Calculated properties

r2SCAN run on monoclinic FePt2 intermetallic in C2/m, #12 finished: calculated band gap with SOC = 0.00 eV